Calculated properties

hexagonal NiGa (P6/mmm); r2SCAN+rVV10; magnetic moment per formula unit: 0.00 μB
monoclinic Li8Mn3Ti4O15 (Cm); r2SCAN+U; magnetic moment per formula unit: 0.00 μB